Computed values

Ba2ZnP2 (Ibam); r2SCAN+rVV10; D_calc 4.73 g/cm^3; formation energy ΔE_cp relative to the most competing phases -46 meV/atom; energy of cohesion 3.76 eV/atom
AsBe2Zr (P4/nmm, #129); r²SCAN; D_calc 5.15 g/cm^3; energy of cohesion 4.13 eV/atom; electronic DOS g(E_F) 0.375 per eV per atom
LaS3Sb (Pna2_1, #33); r²SCAN; D_calc 4.62 g/cm^3; formation energy ΔE_cp relative to the most competing phases 22 meV/atom; energy of cohesion 4.46 eV/atom
Pb2PoSe (R-3m); r2SCAN+rVV10; D_calc 8.99 g/cm^3; formation energy ΔE_cp relative to the most competing phases 18 meV/atom; energy of cohesion 3.32 eV/atom
BeCo2Ge2 (P-4c2, #116); r²SCAN; D_calc 7.53 g/cm^3; formation energy ΔE_cp relative to the most competing phases 173 meV/atom; energy of cohesion 4.18 eV/atom; electronic DOS g(E_F) 0.12 per eV per atom
CrO6TeTm (P-31c, #163); r2SCAN+rVV10; D_calc 6.94 g/cm^3; formation energy ΔE_cp relative to the most competing phases -3 meV/atom
Co5Y3 (Cmcm, #63); GGA-PBE; D_calc 6.92 g/cm^3; formation energy ΔE_cp relative to the most competing phases 34 meV/atom; energy of cohesion 4.87 eV/atom; electronic DOS g(E_F) 1.02 per eV per atom
cubic NiP2; r2SCAN+rVV10; D_calc 5.01 g/cm^3; energy of cohesion 4.45 eV/atom; electronic DOS g(E_F) 0.056 per eV per atom [measured: density 4.7 g/cm³ (pyrite)]
YHg2 (P6/mmm); r²SCAN; D_calc 11.38 g/cm^3; energy of cohesion 2.18 eV/atom; electronic DOS g(E_F) 0.52 per eV per atom
Na2LiAlH6 (Fm-3m); r²SCAN; D_calc 1.48 g/cm^3; formation energy ΔE_cp relative to the most competing phases -11 meV/atom; energy of cohesion 2.44 eV/atom [measured: density 1.405 g/cm³]
AgBiNi2O5 (Pmc2_1, #26); r²SCAN; D_calc 7.89 g/cm^3; energy of cohesion 3.97 eV/atom; electronic DOS g(E_F) 0.304 per eV per atom
HLi2N (Cmcm, #63); r2SCAN+rVV10; D_calc 1.58 g/cm^3; formation energy ΔE_cp relative to the most competing phases -19 meV/atom; energy of cohesion 3.20 eV/atom [measured: HLi2N (phase not stated): density 1.48 g/cm³]